Computed values

Zr3SnO8(001) surface (I-42m), top layer 2 O, then ZrSn, from the bulk band edges
functional: hybrid DFT (HSE06)
surface electron affinity χ: 3.04 eV

film of I4/m Hf5Te4(110) on Pnma Sb2S3(100)
functional: r²SCAN+rVV10
remark: this method failed a lab check: work of separation
work of separation W_sep: 0.69 J m-2

Nb3AsP6O24 (R3)
functional: DFT (r2SCAN)
mean atomic volume: 14.2 Å³ per atom

Na2Li2B2O5(001) surface (Cmcm), top layer a half layer of NaO, then B
functional: DFT (r2SCAN)
occupied surface-state energy relative to the VBM: 0.26 eV
scalar surface stress ½ Tr f (positive if tensile): -1.0 N/m

Cd4Mg2Se5Te (Cm)
functional: hybrid DFT (HSE06)
highest zone-center phonon frequency of the computed cell: 290.8 1/cm

Co3Ir (Pmm2)
functional: DFT (r2SCAN)
L* value: 85
a*: 0.00
yellowness (b*): -1
C*: 1

MgIn2SnAs4 (I-42m), As vacancy, in the growth that favours it most
functional: r²SCAN+rVV10 with HSE06 band edges
remark: further charges may be stable
formation energy at the VBM for charge state +3: 1.93 eV
formation energy at the VBM for charge state +2: 1.74 eV
formation energy at the VBM for charge state +1: 1.50 eV
formation energy at the VBM for charge state 0: 2.28 eV
formation energy at the VBM for charge state -1: 2.96 eV
formation energy at the VBM for charge state -2: 4.47 eV

LiHF (C2/m)
functional: DFT-PBEsol
static dielectric constant κ: 4.7

HfZrSnS6, Ti_Sn center in a sheet, site fraction 1/4
functional: HSEsol
computed largest energy gap near the Fermi level: 1.546 eV
computed electronic gap between occupied and empty levels: 1.546 eV

Mg3Ga2Se6 (R3)
functional: an estimate of the branch point (r²SCAN)
branch-point energy relative to the valence band maximum: 1.29 eV

half-Heusler ZrCoBi
functional: hybrid DFT (HSE06)
computed bandgap energy: 1.32 eV

BaSrCa2Sb2O (I4mm), ε_biax = -1.2% in the (001) plane
functional: PBEsol0
computed bandgap energy: 1.76 eV

In2SiSe3 (P-1)
functional: r²SCAN+rVV10
energy offset between the first and second valence bands: 0.66 eV

RhRuF6 (P312)
functional: DFT (r2SCAN)
Curie–Weiss temperature: -0.19 K

Cs2ScInTe4 (C2)
functional: mBEEF
mean atomic volume: 47.7 Å³ per atom

MnNiPtAl (F-43m)
functional: DFT (r2SCAN)
local magnetic moment on Mn: 3.86 μB
local magnetic moment on Ni: 0.60 μB
local magnetic moment on Pt: 0.27 μB

Ag2PbOsCl8 (P2/m)
functional: r²SCAN+rVV10
DOS at EF with SOC: 0.33 per eV per atom

Ta2O5 (Cm)
functional: DFT (r2SCAN)
computed Eg (nonpolar reference): 2.90 eV

BaAsF (Cmcm)
functional: r²SCAN+rVV10
bulk modulus B0: 50 GPa

fcc Ca, +3% uniaxial deformation along [111]
functional: DFT (r2SCAN)
electrical resistivity at 300 K: 5.7 μΩ·cm
observed: unstrained Ca (Fm-3m): resistivity = 3.6 μΩ cm (273 K)

CuAgAuZn (F-43m)
functional: DFT (r2SCAN)
mean atomic volume: 14.9 Å³ per atom

AlV3O9 (C2/c), V vacancy, site 8f at 0.12 0.1 0.18, in the growth that favours it most
functional: r²SCAN with HSE06 band edges
remark: further charges may be stable
formation energy at the VBM for charge state -4: 18.79 eV

rocksalt HfC
functional: hybrid DFT (HSE06)
computed bandgap energy: 0.00 eV

ZnO(10-10)–InBi interface
functional: DFT (r2SCAN)
specific interfacial energy: 0.81 J m-2

a-Se0.41S0.31Te0.15As0.13
functional: r²SCAN+rVV10
remark: a learned potential made the glass
mean Born effective charge of arsenic: 1.83 e
mean Born effective charge of sulfur: -0.74 e
mean Born effective charge of selenium: -0.40 e
mean Born effective charge of tellurium: 1.05 e

Pb2TeO5 (C2/c)
functional: r²SCAN shifted to the HSE06 gap
static index of refraction (electronic only): 2.25
high-frequency dielectric constant ε∞: 5.07
n(589 nm): 2.34
optical anisotropy Δn in the long-wavelength limit: 0.074
Δn at 589 nm: 0.087
reciprocal dispersive power: 18

InNpCl5 (C2/c)
functional: r²SCAN+U
mean In Bader volume: 32.0 Å^3
mean Np Bader volume: 18.7 Å^3
mean Cl Bader volume: 34.7 Å^3

BaSrMgAsP (Cmc2_1)
functional: r²SCAN+rVV10 and r²SCAN
effective e33 along the optimum direction: 0.69 C/m²
longitudinal piezoelectric d constant maximised over direction: 20.9 pC/N
highest piezoelectric d constant for shear deformation: 28.8 pC/N
unsigned hydrostatic piezo coefficient dh: 6.6 pC/N
maximum g33 over all directions: 138 mV m/N
maximum k_t²: 6.4 %

C10H10CuN6O6 (P-1)
functional: r²SCAN+rVV10 and HSE06
static dielectric constant κ: 3.6

Rb3Ho(BO3)2 (P-3m1)
functional: DFT (r2SCAN)
nearest-neighbour B–O distance: 1.39 Å
nearest-neighbour Ho–O distance: 2.27 Å
nearest-neighbour Rb–O distance: 2.85 Å

Ni2HfGe2(100) surface (I4/mmm), 7.6 Å thin film
functional: DFT-PBEsol
computed bandgap energy: 0.00 eV

CaAu4Ga4 (P4_2/nmc)
functional: DFT (r2SCAN)
N_3d(EF) of Ca in states/(eV·Ca atom): 0.37
N_5d(EF) of Au in states/(eV·Au atom): 0.086
N_4s(EF) of Ga in states/(eV·Ga atom): 0.089
N_4p(EF) of Ga in states/(eV·Ga atom): 0.41